Within r²SCAN, orthorhombic Ti4ScN5 in Immm is found to have a spread of the SC gap Δ(k) over the FS (r2SCAN, incl. any SOC correction) of 52 %, a London magnetic penetration depth of the defect-free crystal (r2SCAN plus any SOC correction) of 42 nm, an intrinsic coherence length ξ0 (r²SCAN, SOC-corrected where applicable) of 59 nm, a λ × mean-squared phonon energy from r2SCAN (SOC correction included, if any) of 1154 meV² and a logarithmic moment ω_log of the Eliashberg spectral function at the r2SCAN level, after any spin-orbit correction of 32.6 meV.